Simulation summary

Compound  Method  Unit-cell volume (Z = 4) [Å³]  Volume per atom [Å³]
α-Ge₃N₄  r2SCAN  347.1  12.40